{"compound": "EuSi2 in contact with SiGe (110)", "method": "r2SCAN with HSE06 band edges", "n-SBH [eV]": 0.920, "p-SBH [eV]": 0.115}
{"compound": "monoclinic Al2Sr3As4", "space_group": "C2/c", "system": "point defect H_{i}, in the growth limit that most favours this defect", "method": "r2SCAN+rVV10 with HSE06 band edges", "ΔHf (EF = E_VBM + Eg/2) [eV]": 0.77}
{"compound": "NbNi4", "space_group": "I4/m", "method": "SCAN+rVV10", "ΔEf [eV per atom]": -0.18}
{"compound": "Pm-3m HoHg(111) on P42/nmc HgI2(001)", "method": "r2SCAN+rVV10", "shortest distance across the interface [Å]": 2.91, "potential step due to the interface dipole [eV]": -1.87}
{"compound": "tetragonal CoSn2 (110)/tetragonal BiOF (001) junction", "method": "r2SCAN+rVV10", "shortest distance across the interface [Å]": 2.35, "potential step due to the interface dipole [eV]": 0.66}
{"compound": "tetragonal Ta2Ge", "space_group": "I4/mmm", "method": "r²SCAN", "volumetric mass density [g/cc]": 14.16, "mean nearest-neighbour (NN) spacing [Å]": 2.813, "lattice constant a [Å]": 3.423, "c [Å]": 8.700, "⟨dNN⟩ (Ta site, 10-fold coordination) [Å]": 2.839}
{"compound": "Ba2TiVS6", "space_group": "P-3m1", "method": "r²SCAN", "absolute value of the nuclear quadrupole coupling constant of titanium [MHz]": 16.9, "highest pure quadrupole resonance frequency of titanium [MHz]": 3.61, "zz component of the V electric-field-gradient tensor in its principal axis system [×10²¹ V/m²]": -7.51, "quadrupole asymmetry parameter for vanadium": 0.07, "absolute value of the nuclear quadrupole coupling constant of vanadium [MHz]": 9.45, "highest pure quadrupole resonance frequency of vanadium [MHz]": 2.02}
{"compound": "tetragonal CuAlS2 (110)/cubic CuCl (110) heterojunction", "method": "r2SCAN+rVV10", "remark": "this method missed its lab check", "VBM of the film relative to the substrate [eV]": -0.45, "CBM of the film relative to the substrate [eV]": 0.90}
{"compound": "triclinic AlPS2TeSe", "space_group": "P1", "method": "HSE06", "calculated smallest direct gap [eV]": 2.314}
{"compound": "orthorhombic NiCoTa4", "space_group": "Cmme", "system": "periodic 1/1 multilayer", "method": "SCAN+rVV10", "electronic DOS in a window of about ±0.4 eV centered on the Fermi energy [states/eV per atom]": 0.852}
{"compound": "monoclinic Mg2SrBa2As4", "space_group": "C2/m", "method": "PBEsol+D3(BJ)", "remark": "doubtful: it includes the strain energy of another functional's geometry", "mixing energy relative to Ba3Mg2As4 and Sr3Mg2As4 in the C2/m structure [meV per atom]": -12.68}
{"compound": "rhombohedral GaPb2LiCl6", "space_group": "R3", "method": "HSE06", "calculated direct gap Eg^dir [eV]": 3.88, "calculated Eg (with SOC) [eV]": 2.82, "calculated Eg^dir (with SOC) [eV]": 3.06}